According to HSE06 + spin-orbit coupling, holes in CuC3N3H4Br (P-1) (remark: The holes are so heavy that they may hop rather than move in bands, which the calculation assumes) has a largest ratio of power factor to scattering time at 300 K of 7.4 ×10¹⁰ W/(m K² s).

At the r2SCAN level, Au2MgBa (R-3m) shows an electrical resistivity at 300 K of 17.0 μΩ cm.

According to r2SCAN+rVV10, Pd(IO3)2 (Pbca) has a CB effective mass m_n* within the layers of 1.5 m_e, a DOS effective mass m_d* of the conduction band of 3.3 m_e, an electron effective density of states (Nc) at 300 K of 1.5e+20 cm⁻³, a CB1–CB2 separation of 0.00 eV, a hole eff. mass of 4.0 m_e and an in-plane effective mass of holes of 2.7 m_e.

At the r2SCAN+DMFT at 600 K with a fixed double counting level, Ru2CoY2 (Cmce) (double counting: fixed, bands: r2scan, kelvin: 600) shows a proportion of states on the magnetic ions at the poorer edge of the DMFT band gap, defined as 0 if the gap is absent or set by a broad band of 0.00 %.

At the MACE-MPA-0 (machine-learned potential) level, CuTaTi (P4/nmm) shows an E_form of -0.08 eV atom⁻¹.

At the r2SCAN+rVV10 level, Sn12AgPd11Mg9Li15 (P3m1) (wavelength: 633, thickness: 10) shows a colour coordinate a* of 57, a CIE b* of -17, a chroma in the L*a*b* color space of 60, a solar absorption efficiency of a flat surface of 32 %, a T_vis (daylight, 10 nm thick film) of 82 % and a hyperbolic bandwidth of 0.00 eV.

According to r2SCAN, Dy2TbLi3Se6 (C2/m) has an E_form of -1.96 eV atom⁻¹.

According to r2SCAN, S replacing O in monoclinic hafnia (remark: S_O(+8) may not be converged; the host may rearrange around S_O(+6); S_O(+6) may not be converged) has a (+6/+8) transition level above the valence band of -0.34 eV.

At the r2SCAN level, Ga6ScY (P4/mmm) shows a cell volume per atom of 18.0 Å^3/atom.

According to r2SCAN, NbGa7Cu8O16 (P1) has a density ρ of 5.83 g cm⁻³, an E_hull (compound itself excluded from the hull) of 259 meV per atom and a cohesive energy of 4.57 eV atom⁻¹.

At the HSE06 level, C9H12ClN3O4 (P-1) shows a computed direct band gap of 3.39 eV and a computed E_g^SOC of 3.24 eV.

According to RPBE, the (201) InPd2Mg2 surface (P4/mbm) has a RPBE-calculated carbon adsorption energy ΔE_C* of 3.66 eV, a CH3 adsorption energy using the revised PBE functional of Hammer, Hansen and Nørskov of 1.00 eV and a RPBE-calculated ΔE_ads(C) − ΔE_ads(CH3) of 2.66 eV.

At the r2SCAN+rVV10 level, NbC (100) on a Sr4P2O (001) substrate (remark: this method failed a lab check: work of separation) shows a W_sep of 0.793 J/m².

According to BEEF-vdW, WAlSe4 (Cmmm) (remark: without LO-TO splitting) has a highest phonon wavenumber at q = 0 (without LO–TO splitting) of 341 cm-1.

At the r2SCAN level, Ta2Hf2C3 (R-3m) shows a modulus of elasticity in shear of 183 GPa and an E-modulus of 443 GPa.

According to HSEsol, K3NaAg2SbBi (Pm) has a computed bandgap energy of 1.31 eV.